Computed values

When V3Cd4C2 (R-3m) is calculated with r2SCAN meta-GGA, the net moment per formula unit is 0.00 μB.
We ran r²SCAN+U on CoPtAsO₆ (P-31c, #163) (remark: the magnetic order is undecided) and found that its net moment per formula unit is 4.00 μB.
When Ca3HgO4 (Pmmn) is calculated with r²SCAN+rVV10, the net moment per formula unit is 0.00 μB.
When Mg₃Ge₂Te₆ (P-31c, #163) is calculated with HSE06 hybrid DFT, the net moment per formula unit is 0.00 μB.
When Li₂CdTi₃O₈ (R-3m, #166) is calculated with r2SCAN meta-GGA, the net moment per formula unit is 0.00 μB.
We ran WC on Ti₂Fe₂Ir₂SnAl (P-4m2, #115) (remark: another spin order may be lower) and found that its net moment per formula unit is 1.01 μB.
We ran r²SCAN+rVV10 on NaCa3AlAs2Se2 (P21/c) and found that its net moment per formula unit is 0.00 μB.
We ran r²SCAN+rVV10 on CsCu₂I₃ (I-4, #82) and found that its net moment per formula unit is 0.00 μB.
We ran DFT (PBE) on manganese nickel nitride (Mn₃NiN) (P-4m2, #115) and found that its net moment per formula unit is 0.00 μB.
When NaCl-type thorium mononitride is calculated with r²SCANh, the net moment per formula unit is 0.00 μB.
We ran r²SCAN+rVV10 on Ba₃Sb₂O (Pbam, #55) and found that its net moment per formula unit is 0.00 μB.
We ran DFT (PBE) on EuZn₂Ge₂ (I4/mmm, #139) and found that its net moment per formula unit is 6.99 μB.
We ran r2SCAN meta-GGA on Y₂CuAl (Amm2, #38) (remark: the magnetic order is undecided) and found that its net moment per formula unit is 0.59 μB.
When Tl₅SbO₅ (Cmc2₁, #36) is calculated with r2SCAN meta-GGA, the net moment per formula unit is 0.00 μB.
We ran r²SCAN+rVV10 on La₂Mg₂Te₅ (Pmc2₁, #26) and found that its net moment per formula unit is 0.00 μB.
When MnN (P-62m) is calculated with r²SCAN+SOC (remark: another spin order may be lower), the net moment per formula unit is 2.71 μB.